Computed values

With PBE+U, we obtain for NiZnSiO4 [Pnma] a cell volume of 299.9 Å³ and a number of atoms in the cell of 28.

With DFT (r2SCAN), we obtain for Co2 Ni1 Pt1 [Cmcm, No. 63] a unit cell volume of 191.8 Å³ and a number of formula units Z of 4.